Simulation summary

TiMnPdCd in Pmmm by RPA@PBEsol (remark: doubtful: it includes the strain energy of another functional's geometry) → excess enthalpy over a mechanical mixture of P4/mmm TiMn2Cd and P4/mmm TiPd2Cd 5.668 meV atom⁻¹